Calculated properties

## Mg2SnO3 (space group P2/m)
MACE-MPA-0 (machine-learned potential) results
unit cell volume: 150.4 Å³
number of formula units Z: 2